Simulation summary

SrAgSeF in P4/nmm, tetragonal
functional: a fit to the RPA's screening (on r²SCAN's bands)
inverse screening radius: 1.31 Å⁻¹

YZnAsO in P4/nmm
functional: a fit to the RPA's screening (on r²SCAN's bands)
inverse screening radius: 1.32 Å⁻¹

CaCd2Se3 in Cc, monoclinic
functional: a fit to the RPA's screening (on r²SCAN's bands)
inverse screening radius: 1.15 Å⁻¹

cubic BaF2 in Fm-3m
functional: a fit to the RPA's screening (on r²SCAN's bands)
inverse screening radius: 1.39 Å⁻¹

trigonal LiNbO3
functional: a fit to the RPA's screening (on r²SCAN's bands)
inverse screening radius: 1.40 Å⁻¹

CsNb3O8 in P21/m, monoclinic
functional: a fit to the RPA's screening (on r²SCAN's bands)
inverse screening radius: 1.32 Å⁻¹

AlRhO3 in R3m
functional: a fit to the RPA's screening (on r²SCAN's bands)
inverse screening radius: 1.47 Å⁻¹